Within r2SCAN+rVV10, Cl<sub>5</sub>Cs<sub>2</sub>IrO (Cmcm, No. 63) is found to have a total moment μ<sub>tot</sub> of 0.00 μB per formula unit. AlNaSi (P4/nmm, No. 129) was studied in r2SCAN+rVV10, where its magnetic moment equals 0.00 μB/formula unit. Within DFT (PBEsol), CaNPt (P4/mmm, No. 123) is found to have a net moment per formula unit of 0.00 μB. Within DFT (r2SCAN), HgMo<sub>3</sub>Te<sub>3</sub> (P6<sub>3</sub>/m, No. 176) is found to have a magnetic moment of 0.27 μB per formula unit. Cl<sub>6</sub>HOs (C2/m, No. 12) was studied in r2SCAN+D3(BJ) (remark: another spin order may be lower), where its net magnetic moment equals 3.00 μB per formula unit. Within DFT (r2SCAN), CrMoO<sub>4</sub> (Cmmm, No. 65) is found to have a total magnetic moment per formula unit of 0.00 μB. Sc2AsS (P63/mmc) was studied in DFT (r2SCAN), where its net moment equals 0.00 μB/formula unit. Within DFT (r2SCAN), Mg<sub>2</sub>Pt<sub>9</sub>W (P4/mmm, No. 123) is found to have a magnetic moment of 0.00 μB/formula unit. ClCu<sub>3</sub>KO<sub>9</sub>S<sub>2</sub> (Pnma, No. 62) was studied in DFT (r2SCAN), where its net magnetic moment equals 0.00 μB/formula unit. Within DFT (r2SCAN), AlCu<sub>2</sub>O<sub>2</sub> (P-3m1, No. 164) is found to have a total magnetic moment per formula unit of 0.00 μB. As<sub>2</sub>Mg<sub>2</sub>Ra (P-3m1, No. 164) was studied in DFT (r2SCAN), where its magnetic moment per formula unit equals 0.00 μB. TlVS2O8 (C2/m) was studied in mBEEF (remark: other calculations of this phase find no net moment), where its magnetic moment equals 2.00 μB per formula unit. AgF<sub>6</sub>GaTl<sub>2</sub> (Fm-3m, No. 225) was studied in DFT (r2SCAN), where its net magnetic moment equals 0.00 μB per formula unit. IKMgNiO<sub>6</sub> (P312, No. 149) was studied in LDA+U, where its net moment equals 2.0 μB/formula unit. Within DFT (r2SCAN), Mo<sub>3</sub>Re (Pm-3n, No. 223) is found to have a total moment μ<sub>tot</sub> of 0.00 μB per formula unit. I<sub>3</sub>SrTl (R3c, No. 161) was studied in HSEsol, where its total moment μ<sub>tot</sub> equals 0.00 μB per formula unit.